Computed values

The (021) surface of SrMg9Al3 (C2/m) was studied in r2SCAN, where its r²SCAN adsorption energy E_ads of molecularly adsorbed H2 equals -0.09 eV.